DFT results

crystal	space group	functional	magnetization M [μB per atom]
Bi1 Cu3 O6	Cmmm, #65	DFT-r2SCAN	0.4